Computed values

RuZrTaN₂ [R3m, No. 160] was studied in PBEsol+DMFT, where its electronic heat capacity coefficient γ equals 7.970 mJ/(mol K²). NbVWSi6 [Fmm2] was studied in PBEsol+DMFT, where its electronic heat capacity coefficient γ equals 7.569 mJ/(mol K²). Ti₆O [P3̄1m, No. 162] was studied in PBEsol+DMFT, where its electronic heat capacity coefficient γ equals 13.006 mJ/(mol K²). TiCo2Si [Fm-3m] was studied in PBEsol+DMFT, where its electronic heat capacity coefficient γ equals 20.564 mJ/(mol K²). TaRh₂Cu [Fm3̄m, No. 225] was studied in PBEsol+DMFT, where its electronic heat capacity coefficient γ equals 2.732 mJ/(mol K²). VSi [Pnma, No. 62] was studied in PBEsol+DMFT, where its electronic heat capacity coefficient γ equals 5.814 mJ/(mol K²). IrCo₃Ni₄Ge₄ [P3m1, No. 156] was studied in PBEsol+DMFT, where its electronic heat capacity coefficient γ equals 33.38 mJ/(mol K²). Within PBEsol+DMFT, IrNi₃Se₈ [P3̄m1, No. 164] is found to have an electronic heat capacity coefficient γ of 10.46 mJ/(mol K²).